{"formula": "Pu4AsBr5", "sg": "C2/m, No. 12", "xc": "r2SCAN+rVV10", "bandgap calculated with spin–orbit coupling (SOC) [eV]": 0.00}
{"formula": "Li3CeTh2Te6", "sg": "C2/m, No. 12", "xc": "r2SCAN+rVV10", "bandgap calculated with spin–orbit coupling (SOC) [eV]": 0.00}